Calculated properties

cubic BN, ε = +2.4% along [110], all other strain components zero | non-SCC DFTB (tight binding) | reciprocal of the direction-averaged inverse hole effective mass: 0.628 m_e | strain energy per atom: 7.041 meV atom⁻¹ | uniaxial tensile stress (negative in compression): 14.20 GPa
LuYBi2 in R-3m | DFT-PBE | ρ_calc: 9.12 g cm⁻³ | E_compound − E_competing phases: 0 meV atom⁻¹ | energy of cohesion: 4.17 eV/atom | density of states at the Fermi energy: 0.15 per eV per atom
Janus PtSSe in P3m1, 2D slab, 3-layer | rev-vdW-DF2 | energy of cleavage: 0.50 J/m2
TiOS in P213, lattice fixed to that of ZrOS | DFT-PBEsol | average distance from each atom to its closest neighbor: 2.163 angstrom | mean distance between the titanium site and the 3 closest atoms: 2.054 angstrom
BaSiF6 in R-3m | DFT-r2SCAN | bulk modulus B: 65 GPa
BePO3F in R3, compare: mixture | DFT-PBEsol | V0 (PBEsol): 17.83 Å^3/atom | PBEsol formation energy: -2.584 eV/atom
Tl2Te2Br in Immm | r2SCAN+rVV10 | total magnetic moment per atom: 0.00 μ_B/atom
Ba4S3O in Pm-3m | DFT-PBEsol (remark: doubtful: the cell and its end members may not have kept one structure) | ΔH_mix relative to BaS (Fm-3m) and BaO (Fm-3m): 139.0 meV atom⁻¹